- VBaP (space group P4/nmm): r²SCAN+rVV10 d(log moment)/d(log volume) 1.63, modulus of hydrostatic compression 32.3 GPa
- CrAs4 (space group C2/c): DFT (r2SCAN) d(log moment)/d(log volume) 2.19, modulus of hydrostatic compression 56.7 GPa
- AuMg4Y5 (space group P4/mmm): DFT (r2SCAN) d(log moment)/d(log volume) 1.32, modulus of hydrostatic compression 49.8 GPa
- FePdPtCu (space group I-4m2): DFT (r2SCAN) d(log moment)/d(log volume) 0.17, modulus of hydrostatic compression 201 GPa